DFT results

compound, symmetry, system, lab value, method, remark, result
Nb₂CaO₄, Pbcm, "calcium diffusion via vacancies, ion charge: 2, path: the easiest", -, HSE06 on a learned potential's paths, -, migration energy 0.68 eV
wurtzite beryllium telluride, -, Beᵢ defect, -, HSE, -, E(2+/1+) - E_VBM 1.28 eV; E_CBM - E(2+/1+) 1.63 eV; E(1+/0) - E_VBM 1.62 eV; E_CBM - E(1+/0) 1.29 eV; E(0/1-) - E_VBM 2.11 eV; E_CBM - E(0/1-) 0.81 eV
In2Te3, Cm, -, In2Te3 (F-43m): band gap 1.2 eV, r2SCAN + SOC, -, r²SCAN bandgap including SOC 0.32 eV
WLi₄O₅, P1̄, "Tb(Li) defect, Wyckoff position 2i (0.07, 0.19, 0.7), at the chemical potential limit that most favours the defect", -, r2SCAN with HSE06 band edges, further charges may be stable, defect formation energy at the valence band maximum (q = +2) -5.95 eV; defect formation energy at the valence band maximum (q = +1) -2.42 eV; defect formation energy at the valence band maximum (q = 0) 1.96 eV; defect formation energy at the valence band maximum (q = -1) 6.26 eV; defect formation energy at the valence band maximum (q = -2) 10.36 eV
Sn₂Al₂Sr₃, Immm, -, -, r²SCAN, -, energy below which phonons contribute half of the electrical resistivity at 77 K 12 meV
Mg₂AsN₃, Cmc2₁, Mo(As) defect, -, r2SCAN with HSE06 band edges, -, PL band width W(300 K) for hole capture by the 0 state 0.60 eV
AgCa₂F₆, P1̄, -, -, r²SCAN, -, phonon free energy at 50 K 45 meV per atom; phonon free energy at 100 K 43 meV per atom; phonon free energy at 200 K 31 meV per atom; phonon free energy at 298 K 9 meV per atom; phonon free energy at 600 K -98 meV per atom; phonon free energy at 1000 K -299 meV per atom
ErRa₂O₃Cl(001) surface, P4/nmm, -, -, "HSE06, with the vacuum from r2SCAN", 4f levels left out, HSE06 E_vac − E_VBM at the most stable surface 6.37 eV; surface HSE06 electron affinity 1.48 eV